Calculations on CuPd(HCO$_{3}$)(NO$_{3}$)$_{3}$ (P2$_{1}$, #4) with r2SCAN+U+rVV10 yield a conventional cell volume (38 atoms) of 471.6 Å³ and a volume per atom of 12.41 Å³.
With r2SCAN, we obtain for AgH$_{4}$F$_{5}$ (I4$_{1}$/a, #88) a conventional cell volume (40 atoms) of 436.8 Å³.
With PBEsol, we obtain for Cd$_{8}$S$_{3}$Se$_{4}$Te (P4/mmm, #123) a conventional cell volume (16 atoms) of 353.9 Å³ and a volume per atom of 22.12 Å³.
Calculations on SnCaSr$_{2}$Se$_{4}$ (P2/m, #10) with PBEsol yield a conventional cell volume (Z = 1) of 224.0 Å³.
Calculations on YbLiSi (P$\bar{6}$m2, #187) with PBEsol yield a conventional cell volume (Z = 3) of 178.8 Å³.
Calculations on MgCd2AsClI2 (Pm) with BEEF-vdW yield a conventional cell volume (Z = 1) of 259.5 Å³.
With r2SCAN, we obtain for Sn$_{4}$Ir$_{3}$MgSr$_{2}$ (P$\bar{4}$m2, #115) a conventional cell volume of 231.4 Å³, a number of formula units Z of 1 and a volume per atom of 23.14 Å³.
Calculations on KInTe2 (I-42d) with PBE yield a conventional cell volume of 684.2 Å³, a number of atoms in the cell of 16 and a volume per atom of 42.76 Å³.
Calculations on rocksalt lithium hydride with r2SCAN yield a conventional cell volume of 65.47 Å³ and a number of atoms in the cell of 8.
Calculations on PuPa$_{3}$Li$_{4}$S$_{8}$ (R$\bar{3}$m, #166) with r2SCAN yield a conventional cell volume (hexagonal axes, 48 atoms) of 996.0 Å³ and a volume per atom of 20.75 Å³.
Calculations on Pd$_{8}$Co (I4/mmm, #139) with HSE06 yield a conventional cell volume of 266.0 Å³ and a number of formula units Z of 2.
With r2SCAN+rVV10, we obtain for In$_{2}$FeSiSe$_{6}$ (P2$_{1}$2$_{1}$2, #18) a conventional cell volume of 2130 Å³ and a number of atoms in the cell of 80.
With MACE-MPA-0 (machine-learned potential), we obtain for Ba2ZrTiO6 (P4/mmm) a conventional cell volume of 143.1 Å³, a number of atoms in the cell of 10 and a volume per atom of 14.31 Å³.
With BEEF-vdW, we obtain for Cu$_{3}$Cr (Pm$\bar{3}$m, #221) (remark: not the ground state) a conventional cell volume of 53.49 Å³ and a number of atoms in the cell of 4.
Calculations on Sb (Cmmm) with PET-MAD-S 1.6 (machine-learned potential) yield a conventional cell volume of 58.57 Å³ and a number of atoms in the cell of 2.
With WC, we obtain for CoTi (Pm$\bar{3}$m, #221) a conventional cell volume of 25.42 Å³ and a number of atoms in the cell of 2.
With r2SCAN, we obtain for Pt$_{2}$TlSe$_{3}$ (P$\bar{3}$m1, #164) a conventional cell volume (12 atoms) of 290.4 Å³.
With PBEsol, we obtain for Cd2Hg4S3Se3 (Cm) a conventional cell volume of 647.3 Å³, a number of formula units Z of 2 and a volume per atom of 26.97 Å³.
With PET-MAD-S 1.6 (machine-learned potential), we obtain for Pt2AgAu (P2/m) a conventional cell volume (4 atoms) of 64.74 Å³ and a volume per atom of 16.19 Å³.
Calculations on LuZnRbBr$_{6}$ (P312, #149) with r2SCAN+D3(BJ)+SOC yield a conventional cell volume of 311.1 Å³ and a number of formula units Z of 1.
Calculations on GaIn$_{4}$Au$_{5}$ (P1, #1) with r2SCAN yield a conventional cell volume of 208.2 Å³ and a number of formula units Z of 1.
Calculations on Au$_{2}$Th (P6/mmm, #191) with PBEsol yield a conventional cell volume of 65.72 Å³ and a number of atoms in the cell of 3.
With r2SCAN+rVV10, we obtain for AcSeF (P4/nmm) a conventional cell volume (Z = 2) of 134.2 Å³.
With HSE06, we obtain for Hf2NbN (Cmmm) a conventional cell volume (8 atoms) of 131.2 Å³.
With r2SCAN, we obtain for Zn$_{5}$NbZr$_{4}$ (P4/mmm, #123) a conventional cell volume (10 atoms) of 178.7 Å³.
With PBEsol, we obtain for FeLaSi$_{2}$ (P2$_{1}$/m, #11) a conventional cell volume (Z = 2) of 139.1 Å³.
With r2SCAN, we obtain for Mg2RhIn5 (P4/mmm) a conventional cell volume (8 atoms) of 176.1 Å³ and a volume per atom of 22.01 Å³.
Calculations on NaAuO$_{2}$ (sodium aurate) (Cmcm, #63) with r2SCAN+D4 yield a conventional cell volume of 230.2 Å³ and a number of formula units Z of 4.
With r2SCAN+U+rVV10, we obtain for VBr$_{2}$ (vanadium(II) bromide) (P$\bar{3}$m1, #164) a conventional cell volume of 76.74 Å³ and a number of formula units Z of 1.
With r2SCAN, we obtain for trigonal AuRhTeO6 (P-31c, no. 163) a conventional cell volume of 214.4 Å³ and a number of formula units Z of 2.
Calculations on AlIn$_{4}$Sb$_{5}$ (R3m, #160) with PET-OMat-S (machine-learned potential) yield a conventional cell volume (hexagonal axes) of 1056 Å³ and a number of formula units Z of 3.
Calculations on AuBa$_{2}$Sb (P4/mmm, #123) with PBEsol yield a conventional cell volume (4 atoms) of 134.1 Å³.